Simulation summary

Task: estimate the PBEsol result for NbIr2Al (P4/mmm).
Answer: unit cell volume (4 atoms) 57.88 Å³

Task: estimate the PBEsol result for the silver copper oxide AgCu7O4 (R-3m, rhombohedral).
Answer: unit cell volume (hexagonal axes) 474.0 Å³, number of formula units Z 3 and volume per atom 13.17 Å³

Q: What does SevenNet-0 (machine-learned potential) give for ordered Ta0.75Nb0.25N (C2, monoclinic)?
A: The unit cell volume (16 atoms) is 176.1 Å³ and the volume per atom is 11.00 Å³.

Q: What does r2SCAN give for Gd4C2Cl3 (Pnma, orthorhombic)?
A: The unit cell volume (36 atoms) is 781.6 Å³.

Task: estimate the PBEsol result for the hafnium cobalt nickel silicide HfCoNiSi2 (I-4m2, tetragonal).
Answer: unit cell volume (10 atoms) 131.0 Å³ and volume per atom 13.10 Å³

Task: estimate the r²SCAN+D4 result for the lithium platinum iodide Li2PtI4 (Cmcm, orthorhombic).
Answer: unit cell volume 902.2 Å³ and number of formula units Z 4

Q: What does r2SCAN give for the nickel silicide Ni2Si (Pnma, orthorhombic)?
A: The unit cell volume (12 atoms) is 127.8 Å³ and the volume per atom is 10.65 Å³.

Q: What does r2SCAN give for Nd3CuGe3 (C2/m)?
A: The unit cell volume is 642.9 Å³ and the number of atoms in the cell is 28.